Simulation summary

Compound  Symmetry  System  lab value  Theory  Remark  Result
ScMn6As4  P-6m2  -  -  DFT-r2SCAN  -  site moments (Sc) 0.07 μB
half-Heusler YAuSn  F-43m  -  -  DFT-r2SCAN  -  rms displacement along one axis at 298 K (Y) 0.080 Å; rms displacement along one axis at 298 K (Au) 0.086 Å; rms displacement along one axis at 298 K (Sn) 0.079 Å
orthorhombic Ca2LaRhPt2Pb3  Amm2  -  -  DFT-r2SCAN  -  interband ε2 (0.5 eV) 43; interband ε2 (0.75 eV) 29; interband ε2 (1 eV) 24; interband ε2 (1.25 eV) 29; interband ε2 (1.5 eV) 24; interband ε2 (2 eV) 19
WMo3S8  P-6m2  -  -  r2SCAN+D3(BJ)  without LO-TO splitting  highest zone-center phonon frequency 476 cm-1
tetragonal BeCdSi2P4  I-4  hole-type charge carriers  -  r2SCAN + spin-orbit coupling  -  highest power factor over relaxation time (with a coefficient of at least 100 microvolt per K, 300 K) 15 ×10¹⁰ W/(m K² s)
Ga2PAs  P21/m  neutral P vacancy, 32-atom cell  -  DFT-r2SCAN  -  mean outward shift of the defect site's first shell of neighbours -0.170 Å; largest shift of a host atom 0.433 Å
trigonal NiGaAtO6  P-31c  -  -  r2SCAN+U  -  energy above hull 175 meV/atom; density 7.11 g/cm³; formation energy with spin-orbit coupling -0.829 eV/atom
tetragonal MgY2Cd  P4mm  -  -  DFT-PBEsol  -  elastic constant C13 36.80 GPa; elastic constant C33 75.56 GPa; elastic constant C44 40.77 GPa; Drude plasma energy (mean over directions) 4.062 eV; Drude plasma energy (in the basal plane) 4.421 eV; Drude plasma energy (along c) 3.228 eV
rhombohedral SrYAl3Ga  R3m  -  -  DFT-PBEsol  -  longitudinal speed of sound in a polycrystal 5.488 km/s; transverse speed of sound in a polycrystal 3.327 km/s; elastic Debye temperature 397.6 K
monoclinic Tl3HoSb2S6  C2/m  -  -  r2SCAN+rVV10  -  electrons per atom (filled shells, Tl 6s) 1.9; band centre from the valence band top (filled shells, Tl 6s) -4.50 eV; electrons per atom (filled shells, Tl 6p) 1.0; electrons per atom (filled shells, Ho 5d) 1.8; electrons per atom (filled shells, Sb 5s) 1.9; band centre from the valence band top (filled shells, Sb 5s) -7.81 eV
Zn2SiO4 phase II  -  -  Zn2SiO4 (willemite, R-3): refractive index = 1.694 (at 589 nm, in the basal plane), refractive index = 1.723 (single crystal, at 589 nm, along c, 298 K)  DFT-r2SCAN  -  refractive indices for light polarised (across c) 1.801; refractive indices for light polarised (along c) 1.780
tetragonal RbMoPO5Cl (100)  P4/nmm  9.7 Å thick film  -  SOGGA  -  surface ionization energy 4.85 eV
tetragonal GdCu2Ge2 (100)  I4/mmm  6.0 Å thick film  -  DFT-HSE06  -  work function 4.24 eV
tetragonal NbAu2Zn3  P4/mmm  -  -  DFT-r2SCAN  -  bulk modulus 142 GPa
hexagonal CsCdBr3  -  point defect Cd_Cs  -  DFT-HSE06  -  transition level above valence band (+1/0) 2.49 eV; transition level below conduction band (+1/0) 1.63 eV; transition level above valence band (0/-1) 2.56 eV; transition level below conduction band (0/-1) 1.56 eV
tetragonal BaC2  P42/mnm  -  -  DFT-HSE06  -  theoretical least direct gap 3.44 eV
Ti3Sn7O20  Cmmm  gap: own, wavelength: 633, height: 127  -  r2SCAN, with independent particles  -  highest principal refractive index at 633 nm 2.37
Er2Sn2O7 pyrochlore  -  at T = 300 K  -  DFT-r2SCAN  -  median free path (heat carriers) 52 nm; median speed (heat carriers) 3.3 km/s; median lifetime (heat carriers) 11 ps
monoclinic KLa5V2O13  C2/m  -  -  DFT-r2SCAN  -  electrons per atom (filled shells, V 3d) 3.0; band centre from the valence band top (filled shells, V 3d) -3.66 eV; electrons per atom (filled shells, O 2p) 4.8; band centre from the valence band top (filled shells, O 2p) -1.98 eV
KSr2Cr2F11  I4/mmm  -  -  r2SCAN+U  -  electron mass (in the ab plane) 6.8 m_e; electron mass (along c) 2.9 m_e
non-crystalline (SiO2)0.83(B2O3)0.14(P2O5)0.029  -  -  -  r2SCAN+rVV10  a learned potential made the glass; the cells have voids  Cahill-Pohl minimum thermal conductivity at 300 K 0.94 W/(m K); Cahill-Pohl minimum thermal conductivity at high temperature 1.1 W/(m K); longitudinal speed of sound 5.17 km/s; transverse speed of sound 3.10 km/s
cubic ZnPd2In  Fm-3m  -  -  vdW-DF-cx  -  volume 15.8 Å³/atom
hexagonal LiNdGe  P-62m  -  -  DFT-HSE06  -  undoped Seebeck coefficient (c, 300 K) -47 μV/K; undoped Seebeck coefficient (c, 600 K) -52 μV/K; undoped Seebeck coefficient (c, 900 K) -45 μV/K
BSeF  R3m  -  -  r2SCAN+rVV10  -  bulk over shear modulus 1.35; longitudinal sound speed 4.35 km/s; transverse sound speed 2.66 km/s; mean sound speed 2.93 km/s; Debye temperature 348 K; minimum lattice thermal conductivity 0.85 W/(m K)